Simulation summary

DFT-r2SCAN run on Pd48BeP15 [Cm, no. 8] finished: volume of the unit cell = 1862 Å³, number of formula units Z = 2
PBE+D3(BJ) run on germanium carbide (GeC) [P6_3/mmc, no. 194] finished: volume of the unit cell = 70.49 Å³, number of atoms in the cell = 4, volume per atom = 17.62 Å³
r2SCAN+U run on Sr5Fe4WO15 [C2/m, no. 12] finished: volume of the unit cell = 597.5 Å³, number of atoms in the cell = 50
DFT-r2SCAN run on Ta2VC2 [R-3m, no. 166] finished: volume of the unit cell (hexagonal axes) = 178.2 Å³, number of atoms in the cell = 15
r2SCAN+D4 run on Zr2CBr2 MXene finished: volume of the unit cell = 101.6 Å³, number of atoms in the cell = 5, volume per atom = 20.32 Å³
DFT-r2SCAN run on Y2RhGa [Fm-3m, no. 225] finished: volume of the unit cell = 342.7 Å³, number of atoms in the cell = 16
DFT-r2SCAN run on thiospinel Ni2CoS4 finished: volume of the unit cell = 858.5 Å³, number of formula units Z = 8
DFT-HSE06 run on BaAuGa3 [I4mm, no. 107] finished: volume of the unit cell (Z = 2) = 228.0 Å³
MACE-MPA-0 (machine-learned potential) run on ordered Ga0.8Al0.2P0.2As0.8 [Imm2, no. 44] finished: volume of the unit cell = 459.9 Å³, number of atoms in the cell = 20, volume per atom = 22.99 Å³
PET-MAD-S 1.6+D3(BJ) (machine-learned potential) run on NaMg2InSe4 [Aem2, no. 39] finished: volume of the unit cell = 887.4 Å³, number of formula units Z = 4, volume per atom = 27.73 Å³
rev-vdW-DF2 run on mercurous iodide (HgI) [P6_3mc, no. 186] finished: volume of the unit cell = 157.0 Å³, number of atoms in the cell = 4
DFT-r2SCAN run on Li7Mn4N8 [P3m1] finished: volume of the unit cell = 160.5 Å³, number of atoms in the cell = 19